Simulation summary

r2SCAN meta-GGA predicts that Ga1 In1 Mg3 Sb8 Sn3(100) surface [P-4] has a surface energy γ of 0.59 J/m².

r2SCAN meta-GGA predicts that In6 La5 Sr1(100) surface [Immm] has a surface energy γ of 0.81 J/m².

r²SCAN+U gives Ni2 O8 P2 Sr1(001) surface [P-1] (top layer Sr, then 2 O) a surface energy γ of 0.82 J/m².

r²SCAN+rVV10 predicts that the (321) surface of Tl2HgSnTe4 [I-42m] has a surface energy γ of 0.38 J/m².